We ran Boltzmann equation in r²SCAN+U on CoAs2O6 (P-31m) (remark: without scattering by spins) and found that its ratio of the best direction's lattice thermal conductivity to the worst's at 300 K by the Boltzmann equation in r2SCAN+U is 1.92, its lattice thermal conductivity in its worst direction at 300 K by the Boltzmann equation in r2SCAN+U is 12.40 W/(m K), its mean lattice thermal conductivity at 300 K by the Boltzmann equation in r2SCAN+U is 20.00 W/(m K) and its mean lattice thermal conductivity in r2SCAN+U at 300 K in grains of 20 nm is 6.91 W/(m K). We ran r²SCAN on Rb2Pd3PtO6 (R-3m) and found that its mean Bader charge (Rb) is 0.87 e, its mean Bader charge (Pd) is 0.82 e, its mean Bader charge (Pt) is 1.52 e and its mean Bader charge (O) is -0.95 e. We ran r²SCAN on Fe3Ca2B5 (C2) and found that its calculated band gap is 0.0 eV. When SrCaPt (Pnma) is calculated with r²SCAN, the bulk modulus is 45 GPa. We ran GGA-PBEsol on ordered Cd0.6Hg0.4Se (R3m) ((10-10) plane strained biaxially by +1%) and found that its lowest optical phonon at the zone centre (negative if imaginary) is 18.40 cm⁻¹. We ran r²SCAN on the (11-21) surface plane of Ru3LaB2 (P6/mmm) (top layer LaRu2B2, then Ru) and found that its work function is 3.3 eV. We ran r²SCAN+rVV10 on Ba6Rh2P (C2/m) and found that its density is 5.42 g/cm³. We ran r²SCAN on ZnCu4Si (Cmcm) and found that its nearest neighbours (Cu–Cu) is 2.45 Å, its nearest neighbours (Cu–Si) is 2.47 Å and its nearest neighbours (Cu–Zn) is 2.49 Å. We ran r²SCAN+rVV10 with HSE06 band edges on trigonal BaMg2Bi2(0001) with a rhombohedral RbYS2(0001) overlayer and found that its conduction offset (film less substrate) is 2.80 eV. When the (011) surface plane of Y3SbTe2 (Immm) (top layer a half layer of Y, then Te, Y and Sb) is calculated with r²SCAN+rVV10, the surface energy is 1.0 J/m². We ran HSE06+SOC on conduction electrons in ZrCa6O8 (Fm-3m) and found that its Seebeck coefficient at 600 K (doping 1e+18 per cm³) is -650 μV/K, its Seebeck coefficient at 600 K (doping 1e+19 per cm³) is -452 μV/K, its Seebeck coefficient at 600 K (doping 1e+20 per cm³) is -258 μV/K and its Seebeck coefficient at 600 K (doping 1e+21 per cm³) is -95 μV/K. When Au5Ta (C2/m) is calculated with r²SCAN, the lowest optical phonon at the zone centre (negative if imaginary) is 33.40 cm⁻¹. We ran HSE on Mg_In in CuAu-I ordered In0.5Ga0.5As (P-4m2) and found that its transition level above valence band (0/-1) is 0.02 eV and its transition level below conduction band (0/-1) is 0.68 eV. When Rb2PbHgCl6 (R-3) is calculated with HSE, the calculated least direct gap is 3.36 eV, the calculated band gap with spin-orbit coupling is 2.43 eV and the calculated least direct gap with spin-orbit coupling is 3.22 eV. When ZnPb2O2Cl2 (C2/m) is calculated with r²SCAN+rVV10, the exfoliation energy is 24.9 meV/Å², the exfoliation energy is 77 meV/atom and the layer ionisation energy is 6.09 eV. When AlNiCo2 (I-4m2) is calculated with r²SCAN, the unscreened plasma energy of free electrons is 6.74 eV, the least unscreened plasma energy over polarisations is 6.68 eV, the lowest plasmon is 16.83 eV, the plasmonic quality −ε1/ε2 at 633 nm is 0.16, the sunlight absorbed by an opaque piece is 36 % and the daylight through a 10 nm film is 25 %.